compound & space group & system & method & remark & result \\
\hline
SrZr$_6$O$_2$F$_{22}$ & P6$_3$mc & H$_\text{i}$ defect & r2SCAN with HSE06 band edges & The perfect crystal gains by a distortion that a defect or a carrier set off in another calculation, so it is probably unstable at 0 K, and these numbers are for the undistorted form & E(+/-) - E$_{VBM}$ 5.31 eV; E$_{CBM}$ - E(+/-) 1.46 eV \\
Ba$_3$AuO & C2/m & - & r2SCAN+rVV10 & - & imaginary part of the interband dielectric function at 3 eV 2.2; imaginary part of the interband dielectric function at 5 eV 4.5 \\
LiMgGe & Pmmn & - & r2SCAN meta-GGA & - & imaginary part of the interband dielectric function at 0.5 eV 4.0; imaginary part of the interband dielectric function at 0.75 eV 3.5; imaginary part of the interband dielectric function at 1 eV 2.0; imaginary part of the interband dielectric function at 1.25 eV 1.6; imaginary part of the interband dielectric function at 1.5 eV 1.5; imaginary part of the interband dielectric function at 2 eV 3.3 \\
ZnMo2O7 & P21 & - & r2SCAN meta-GGA & - & second-order elastic constant C$_{44}$ 18.7 GPa; second-order elastic constant C$_{55}$ 14.8 GPa; second-order elastic constant C$_{66}$ 10.2 GPa; second-order elastic constant C$_{15}$ 9.0 GPa; second-order elastic constant C$_{25}$ -1.2 GPa; second-order elastic constant C$_{35}$ 11.8 GPa \\
Y$_2$Zr$_{11}$C$_{12}$ & P$\bar{3}$ & - & r2SCAN meta-GGA & the magnetic order is undecided & magnetic moment per atom 0.01 μB per atom \\
NiCo$_2$IrSe$_8$ & P2/m & - & r2SCAN with spin–orbit coupling & - & orbital moment μ$_L$ of Ni for b-axis magnetisation 0.067 μ_B; orbital moment μ$_L$ of Co for b-axis magnetisation 0.066 μ_B \\
alpha-quartz silica & - & (C$_\text{Si}$–S$_\text{O}$) defect complex & HSE06 hybrid DFT & C_Si–S_O can rearrange into a lower defect; the host may rearrange around C_Si–S_O(+2); S_O(+2) may not be converged; the host may rearrange around S_O(+2) & binding energy E$_b$ (isolated defects minus complex) for Fermi level at the valence band maximum 1.80 eV \\
Sc$_5$MgZn$_6$ & Immm & - & r2SCAN meta-GGA & - & Sc 3d contribution to N(E$_F$) in states per eV per Sc atom 1.02; Zn 3d contribution to N(E$_F$) in states per eV per Zn atom 0.015 \\
Pd$_5$Pt$_6$Au & Immm & - & r2SCAN meta-GGA & - & ρλ product along the least favorable axis 6.79 ×10⁻¹⁶ Ω m²; degree of transport spin polarisation 13 % \\
Ta$_2$Mo$_2$O$_{11}$ & R$\bar{3}$m & V$_\text{O}$ defect, site multiplicity 18, Wyckoff letter h, frac. coords 0.16 0.84 0.08 & DD-RSH-CAM & further charges may be stable & E(2+/+) - E$_{VBM}$ 4.38 eV; E$_{CBM}$ - E(2+/+) 1.07 eV \\
Mg2NbN3 & C2/m & - & HSE06 hybrid DFT & - & E$_{form}$ -1.09 eV per atom \\
Ba$_2$MgP$_2$ & Cmc2$_1$ & - & r2SCAN+rVV10 & - & mean on-site interatomic force constant (IFC) for Ba 74 N/m; mean on-site interatomic force constant (IFC) for Mg 76 N/m; mean on-site interatomic force constant (IFC) for P 84 N/m \\